When Ge2H7N3O2 (P-1) is calculated with TASK, the electron effective mass is 2.69 electron masses.

We ran r2SCAN+rVV10 on Fr₂TlBiI₆ (Fm-3m) and found that its electron effective mass is 0.22 electron masses.

We ran r2SCAN+U on orthorhombic TiNaRb$_2$F$_6$ (Immm, no. 71) and found that its electron effective mass is 26.00 electron masses.

When monoclinic Al$_3$GaP$_2$Sb$_2$ (Cm, no. 8) is calculated with DFT-PBEsol (remark: doubtful), the electron effective mass is 0.32 electron masses.

When Na2SrI4 (C2/m) is calculated with MS1, the electron effective mass is 0.66 electron masses.

We ran r2SCAN+U+rVV10 on monoclinic NiHgCsCl$_6$ (C2, no. 5) and found that its electron effective mass is 18.00 electron masses.

When monoclinic Ti$_2$Sr$_5$N$_6$ (C2/c, no. 15) is calculated with DFT-r2SCAN, the electron effective mass is 0.65 electron masses.

We ran TASK on tetragonal AuCuRb$_2$I$_6$ (I4/mmm, no. 139) and found that its electron effective mass is 0.45 electron masses.